Computed values

Crystal  Symmetry  Functional  Remark  net magnetic moment μ [Bohr magnetons per atom]
DyAsTe  Pnma  optB86b-vdW  4f moments left out  0.00